Calculated properties

According to r²SCAN, tetragonal Li₂TaNbOs₂Si₂ in No. 115 has a formation enthalpy of -0.53 eV per atom.
According to r²SCAN, tetragonal Gd₅Au₂Te in No. 140 has a formation enthalpy of -0.84 eV per atom.
At the r²SCAN+U level, triclinic Ti₂(SO₄)₃ in No. 2 shows a formation enthalpy of -2.08 eV per atom.
According to LDA, rhombohedral Sc₂Co₃Ir in No. 166 (remark: doubtful: it includes the strain energy of another functional's geometry) has a formation enthalpy of -0.58 eV per atom.
According to MACE-MPA-0 (machine-learned potential), rhombohedral Ba₂ScBiO₆ in No. 148 has a formation enthalpy of -2.56 eV per atom.
According to PET-OMat-S (machine-learned potential), TiGaAs in P4/nmm has a formation enthalpy of -0.48 eV per atom.
According to r²SCAN+rVV10, monoclinic BaGa₄Se₇ in No. 7 has a formation enthalpy of -1.03 eV per atom.
According to BLYP, Ba2PtCuBiSb in P-6m2 (1 + 1 superlattice) (remark: doubtful: it includes the strain energy of another functional's geometry) has a formation enthalpy of -0.82 eV per atom.
According to r²SCAN+U+rVV10, CsMn2GeI8 in C2/m has a formation enthalpy of -0.72 eV per atom.
At the r²SCAN level, monoclinic Ba₈RhAu₂Sb in No. 10 shows a formation enthalpy of -0.56 eV per atom.
According to r²SCAN+D3(BJ), SnTeS4 in P2/m has a formation enthalpy of -0.26 eV per atom.
At the r²SCAN+U+rVV10 level, monoclinic NiF₃ in No. 10 shows a formation enthalpy of -1.64 eV per atom.
According to r²SCAN+rVV10, ZrGe2S5Te in Cm has a formation enthalpy of -0.69 eV per atom.
At the r²SCAN level, LaMg8Ni4 in I4/mmm shows a formation enthalpy of -0.08 eV per atom.
At the PBEsol level, trigonal Pb₄Zn₂SeTe₅ in No. 156 shows a formation enthalpy of -0.29 eV per atom.
According to r²SCAN, tetragonal Ag₈Cd₁₅Al₈IrO₃₂ in No. 82 has a formation enthalpy of -1.56 eV per atom.